Simulation summary

compound; symmetry; theory; unit cell volume [Å³]; number of formula units Z; volume per atom [Å³]
HfPdSi; Pnma, no. 62; PBE; 195.6; 4; 16.30